compound & space group & case & theory & remark & theoretical HOMO-LUMO energy gap ΔE$_{HL}$ [eV] \\
\hline
AgGaTe2 & I-42d & Fe substituting for Ag, 1 in 8 & DFT (r2SCAN) & - & 0.198 \\
Mo3SnS5Se3 & P3m1 & neutral Sn-on-S antisite (site 1 of 5), 36-atom cell & r2SCAN+D3(BJ) & doubtful: the moment doesn't fit the electron count, so bands are partly filled on this k-mesh & 0.000 \\
CsK$_{11}$Ga$_{12}$H$_{12}$ & C2/m & near configuration & DFT (PBEsol) & - & 0.000 \\